DFT results

Within r2SCAN+rVV10, Si<sub>3</sub>PH<sub>9</sub> (P2<sub>1</sub>/c) is found to have an elastic constant (C46) of -0.9 GPa.
Within r²SCAN, BaMg<sub>2</sub>Pb<sub>2</sub> (P4/nmm) is found to have an elastic constant (C11) of 59.1 GPa, an elastic constant (C12) of 26.7 GPa, an elastic constant (C13) of 22.7 GPa, an elastic constant (C33) of 65.6 GPa, an elastic constant (C44) of 21.0 GPa and an elastic constant (C66) of 21.3 GPa.
ZrTa<sub>2</sub>Se<sub>6</sub> (C2/m) was studied in r2SCAN+rVV10, where its elastic constant (C44) equals 41.0 GPa, its elastic constant (C55) equals 28.0 GPa, its elastic constant (C66) equals 25.6 GPa, its elastic constant (C15) equals 3.7 GPa, its elastic constant (C25) equals 10.6 GPa and its elastic constant (C35) equals 30.2 GPa.
Within r2SCAN+rVV10, Zr<sub>2</sub>Te<sub>4</sub>O<sub>11</sub>Br<sub>2</sub> (P-1) is found to have an elastic constant (C11) of 111 GPa, an elastic constant (C12) of 24.7 GPa, an elastic constant (C13) of 30.7 GPa, an elastic constant (C22) of 39.4 GPa, an elastic constant (C23) of 20.0 GPa and an elastic constant (C33) of 119 GPa.
Sr<sub>2</sub>MgAu<sub>2</sub> (C2/m) was studied in r²SCAN, where its elastic constant (C46) equals 1.2 GPa.
PdAlO2 (R-3m) was studied in r²SCAN, where its elastic constant (C11) equals 358 GPa, its elastic constant (C12) equals 112 GPa, its elastic constant (C13) equals 79.2 GPa, its elastic constant (C33) equals 655 GPa, its elastic constant (C44) equals 54.0 GPa and its elastic constant (C14) equals 3.2 GPa.
ZnSnF4 (P-1) was studied in r²SCAN, where its elastic constant (C11) equals 73.0 GPa, its elastic constant (C12) equals 21.4 GPa, its elastic constant (C13) equals 21.7 GPa, its elastic constant (C22) equals 76.2 GPa, its elastic constant (C23) equals 17.2 GPa and its elastic constant (C33) equals 69.3 GPa.
CrMn<sub>2</sub>Rh (P4/mmm) was studied in r²SCAN, where its elastic constant (C11) equals 243 GPa, its elastic constant (C12) equals 52.7 GPa, its elastic constant (C13) equals 108 GPa, its elastic constant (C33) equals 185 GPa, its elastic constant (C44) equals 114 GPa and its elastic constant (C66) equals 74.6 GPa.
Within r²SCAN, Sr2PdIn8 (P4/mmm) is found to have an elastic constant (C11) of 85.1 GPa, an elastic constant (C12) of 25.6 GPa, an elastic constant (C13) of 29.6 GPa, an elastic constant (C33) of 76.4 GPa, an elastic constant (C44) of 27.8 GPa and an elastic constant (C66) of 25.9 GPa.
Within r2SCAN+rVV10, C<sub>16</sub>H<sub>36</sub>Ag<sub>2</sub>N<sub>8</sub>O<sub>8</sub> (P-1) is found to have an elastic constant (C24) of -2.5 GPa, an elastic constant (C25) of 1.5 GPa, an elastic constant (C26) of 0.8 GPa, an elastic constant (C34) of 1.2 GPa, an elastic constant (C35) of -2.9 GPa and an elastic constant (C36) of 0.2 GPa.
BeZnSn2As4 (I-4) was studied in r²SCAN, where its elastic constant (C11) equals 102 GPa, its elastic constant (C12) equals 47.3 GPa, its elastic constant (C13) equals 46.0 GPa, its elastic constant (C33) equals 105 GPa, its elastic constant (C44) equals 51.5 GPa and its elastic constant (C66) equals 52.6 GPa.
Within r²SCAN, La<sub>2</sub>Ru<sub>2</sub>Sn<sub>2</sub>C (C2/m) is found to have an elastic constant (C44) of 59.4 GPa, an elastic constant (C55) of 31.6 GPa, an elastic constant (C66) of 37.6 GPa, an elastic constant (C15) of 6.9 GPa, an elastic constant (C25) of 2.8 GPa and an elastic constant (C35) of -8.3 GPa.
Mg2GeSe4 (Pnma) was studied in r²SCAN, where its elastic constant (C11) equals 76.4 GPa, its elastic constant (C12) equals 32.2 GPa, its elastic constant (C13) equals 26.0 GPa, its elastic constant (C22) equals 74.8 GPa, its elastic constant (C23) equals 25.1 GPa and its elastic constant (C33) equals 119 GPa.
Within r2SCAN+U, Li<sub>2</sub>Ni<sub>3</sub>(P<sub>2</sub>O<sub>7</sub>)<sub>2</sub> (P2<sub>1</sub>/c) is found to have an elastic constant (C44) of 61.0 GPa, an elastic constant (C55) of 47.2 GPa, an elastic constant (C66) of 59.1 GPa, an elastic constant (C15) of -6.5 GPa, an elastic constant (C25) of -10.5 GPa and an elastic constant (C35) of 24.1 GPa.
Within r²SCAN, ScPtGaAl (Amm2) is found to have an elastic constant (C11) of 159 GPa, an elastic constant (C12) of 116 GPa, an elastic constant (C13) of 76.9 GPa, an elastic constant (C22) of 220 GPa, an elastic constant (C23) of 81.9 GPa and an elastic constant (C33) of 226 GPa.
Within r2SCAN+U, Sr<sub>3</sub>La<sub>2</sub>CoFe<sub>4</sub>O<sub>15</sub> (R-3m) is found to have an elastic constant (C11) of 313 GPa, an elastic constant (C12) of 110 GPa, an elastic constant (C13) of 101 GPa, an elastic constant (C33) of 313 GPa, an elastic constant (C44) of 93.2 GPa and an elastic constant (C14) of 9.9 GPa.
Within r²SCAN, HfTaIr<sub>6</sub> (P4/mmm) is found to have an elastic constant (C11) of 620 GPa, an elastic constant (C12) of 122 GPa, an elastic constant (C13) of 231 GPa, an elastic constant (C33) of 519 GPa, an elastic constant (C44) of 253 GPa and an elastic constant (C66) of 144 GPa.
La<sub>4</sub>GeBiS<sub>2</sub> (P2/m) was studied in r2SCAN+rVV10, where its elastic constant (C46) equals 19.8 GPa.
Ca<sub>2</sub>CuGa<sub>7</sub> (P4mm) was studied in r²SCAN, where its elastic constant (C11) equals 106 GPa, its elastic constant (C12) equals 50.1 GPa, its elastic constant (C13) equals 40.1 GPa, its elastic constant (C33) equals 144 GPa, its elastic constant (C44) equals 34.0 GPa and its elastic constant (C66) equals 37.5 GPa.
Within r²SCAN, Nb<sub>6</sub>SnSb (Amm2) is found to have an elastic constant (C44) of 90.4 GPa, an elastic constant (C55) of 16.0 GPa and an elastic constant (C66) of 47.5 GPa.
Sc8Ni2Ag (C2/m) was studied in r²SCAN, where its elastic constant (C44) equals 33.5 GPa, its elastic constant (C55) equals 27.2 GPa, its elastic constant (C66) equals 17.0 GPa, its elastic constant (C15) equals -4.2 GPa, its elastic constant (C25) equals 6.8 GPa and its elastic constant (C35) equals 3.5 GPa.
Ag<sub>3</sub>O<sub>2</sub>(CO<sub>3</sub>)<sub>2</sub> (P2<sub>1</sub>/c) was studied in r²SCAN, where its elastic constant (C46) equals 6.2 GPa.
Within r2SCAN+rVV10 and r2SCAN, PbO (Pmn2<sub>1</sub>) is found to have an elastic constant (C11) of 112 GPa, an elastic constant (C12) of 11.9 GPa, an elastic constant (C13) of 11.2 GPa, an elastic constant (C22) of 36.6 GPa, an elastic constant (C23) of 11.6 GPa and an elastic constant (C33) of 49.7 GPa.
CaZnP<sub>2</sub>O<sub>7</sub> (P2<sub>1</sub>/c) was studied in r²SCAN, where its elastic constant (C46) equals -6.8 GPa.